* strontium metaborate (space group P2₁/c), holes in the valence band: r2SCAN + SOC (remark: The holes are so heavy that they may hop rather than move in bands, which the calculation assumes) Seebeck coefficient at 300 K (doping 1e+18 per cm³) 783 μV/K, Seebeck coefficient at 300 K (doping 1e+19 per cm³) 585 μV/K, Seebeck coefficient at 300 K (doping 1e+20 per cm³) 387 μV/K, Seebeck coefficient at 300 K (doping 1e+21 per cm³) 192 μV/K
* MgIn₂SnO₆ (space group R3), electrons as charge carriers: HSE06 + SOC Seebeck coefficient at 300 K (doping 1e+18 per cm³) -320 μV/K, Seebeck coefficient at 300 K (doping 1e+19 per cm³) -141 μV/K, Seebeck coefficient at 300 K (doping 1e+20 per cm³) -37 μV/K